With r2SCAN+SOC, we obtain for VNb2W3 in P4/mmm a volume of the conventional unit cell (6 atoms) of 96.21 Å³ and a volume per atom of 16.04 Å³.
With r2SCAN, we obtain for Hf3VP4 in P3m1 (remark: doubtful) a volume of the conventional unit cell (Z = 1) of 138.0 Å³.
With r2SCAN, we obtain for tetragonal Zn₅SeS₄ in I4̄ a volume of the conventional unit cell (20 atoms) of 403.4 Å³.
Calculations on rhombohedral SbIO₆ in R3̄ with r2SCAN+rVV10 yield a volume of the conventional unit cell (hexagonal axes, 24 atoms) of 274.3 Å³.
With r2SCAN+U+rVV10, we obtain for orthorhombic MoCr₂O₈ in Cmm2 a volume of the conventional unit cell of 287.3 Å³ and a number of atoms in the cell of 22.
Calculations on antiperovskite La3InO in Pm-3m with MACE-MPA-0 (machine-learned potential) yield a volume of the conventional unit cell (5 atoms) of 129.9 Å³ and a volume per atom of 25.97 Å³.
Calculations on trigonal Al₆RhIrNb₄ in P3̄m1 with PBEsol yield a volume of the conventional unit cell (12 atoms) of 182.7 Å³.
With r2SCAN, we obtain for orthorhombic RuSr₂O₂S₂ in Imm2 a volume of the conventional unit cell (Z = 2) of 256.1 Å³.